Calculated properties

YMg₃Ag₂ (P6/mmm) was studied in r2SCAN, where its E_above_hull equals 45 meV per atom, its E_coh equals 2.68 eV per atom, its total DOS at the Fermi energy equals 0.56 per eV per atom, its γ_band equals 7.86 mJ/(mol K²) and its density equals 4.83 g/cm³.

ZrAuSn₂ (P4/mmm) was studied in r2SCAN, where its E_above_hull equals 129 meV per atom, its E_coh equals 4.21 eV per atom, its total DOS at the Fermi energy equals 0.47 per eV per atom, its γ_band equals 4.44 mJ/(mol K²), its density equals 10.27 g/cm³ and its energy of formation including the spin-orbit interaction equals -0.308 eV per atom.

Within r2SCAN, Na2AgNpS4 (P2/m) is found to have an E_above_hull of 77 meV per atom, an E_coh of 3.91 eV per atom, a total DOS at the Fermi energy of 0.19 per eV per atom, a γ_band of 3.68 mJ/(mol K²), a density of 4.97 g/cm³ and an energy of formation including the spin-orbit interaction of -1.256 eV per atom.

Sc₅Hf₃N₈ (R3̄m) was studied in r2SCAN, where its E_above_hull equals 0.0 meV per atom, its E_coh equals 7.00 eV per atom, its total DOS at the Fermi energy equals 0.20 per eV per atom, its γ_band equals 7.5 mJ/(mol K²), its density equals 7.92 g/cm³ and its energy of formation including the spin-orbit interaction equals -2.152 eV per atom.

LaTiSb₃ (Pbcm) was studied in r²SCAN+rVV10, where its E_above_hull equals 6 meV per atom, its E_coh equals 4.39 eV per atom, its total DOS at the Fermi energy equals 0.42 per eV per atom, its γ_band equals 4.90 mJ/(mol K²), its density equals 6.90 g/cm³ and its energy of formation including the spin-orbit interaction equals -0.888 eV per atom.

Within r2SCAN, HoZn₂ (Imma) is found to have an E_above_hull of 0.0 meV per atom, a total DOS at the Fermi energy of 0.51 per eV per atom, a γ_band of 3.60 mJ/(mol K²) and a density of 8.49 g/cm³.

Within r2SCAN, Ag₈Ga₂Al (C2/m) is found to have an E_above_hull of 34 meV per atom, an E_coh of 2.93 eV per atom, a total DOS at the Fermi energy of 0.27 per eV per atom, a γ_band of 7.0 mJ/(mol K²) and a density of 9.25 g/cm³.

Within r2SCAN, Ca₂IrCuN (P4/mmm) is found to have an E_above_hull of 123 meV per atom, an E_coh of 4.51 eV per atom, a total DOS at the Fermi energy of 0.37 per eV per atom, a γ_band of 4.35 mJ/(mol K²), a density of 6.25 g/cm³ and an energy of formation including the spin-orbit interaction of -0.512 eV per atom.

Zr2FeGe2 (C2/m) was studied in r2SCAN, where its E_above_hull equals 37 meV per atom, its E_coh equals 5.44 eV per atom, its total DOS at the Fermi energy equals 0.41 per eV per atom, its γ_band equals 4.85 mJ/(mol K²) and its density equals 7.37 g/cm³.

Within r2SCAN, MnCu₂Au₅ (Pbam) is found to have an E_above_hull of 36 meV per atom, an E_coh of 3.63 eV per atom, a total DOS at the Fermi energy of 0.29 per eV per atom, a γ_band of 5.44 mJ/(mol K²), a density of 15.31 g/cm³ and an energy of formation including the spin-orbit interaction of -0.122 eV per atom.

Mg3TaRh4 (R-3m) was studied in r2SCAN, where its E_above_hull equals 0.0 meV per atom, its E_coh equals 5.01 eV per atom, its total DOS at the Fermi energy equals 0.26 per eV per atom, its γ_band equals 4.88 mJ/(mol K²), its density equals 9.22 g/cm³ and its energy of formation including the spin-orbit interaction equals -0.658 eV per atom.

Within r2SCAN, Y5ScZn6 (Cmmm) is found to have an E_above_hull of 8 meV per atom, an E_coh of 3.17 eV per atom, a total DOS at the Fermi energy of 0.88 per eV per atom, a γ_band of 24.8 mJ/(mol K²) and a density of 5.56 g/cm³.

Sr₂Au₃In₂ (Cmcm) was studied in r2SCAN, where its E_above_hull equals 3 meV per atom, its E_coh equals 3.38 eV per atom, its total DOS at the Fermi energy equals 0.41 per eV per atom, its γ_band equals 6.72 mJ/(mol K²), its density equals 9.15 g/cm³ and its energy of formation including the spin-orbit interaction equals -0.724 eV per atom.

Ag₃SnCl₂F₆ (C2/m) was studied in r2SCAN, where its E_above_hull equals 0.0 meV per atom, its E_coh equals 3.33 eV per atom, its total DOS at the Fermi energy equals 0.31 per eV per atom, its γ_band equals 8.6 mJ/(mol K²), its density equals 5.09 g/cm³ and its energy of formation including the spin-orbit interaction equals -1.687 eV per atom.

Within r²SCAN+U+rVV10, CsPbCo₂Br₈ (R3̄) is found to have an E_above_hull of 85 meV per atom, a total DOS at the Fermi energy of 0.59 per eV per atom, a γ_band of 16.6 mJ/(mol K²), a density of 4.70 g/cm³ and an energy of formation including the spin-orbit interaction of -0.866 eV per atom.

Zn15In (P-6m2) was studied in r2SCAN, where its E_above_hull equals 45 meV per atom, its E_coh equals 1.49 eV per atom, its total DOS at the Fermi energy equals 0.18 per eV per atom, its γ_band equals 6.7 mJ/(mol K²) and its density equals 7.32 g/cm³.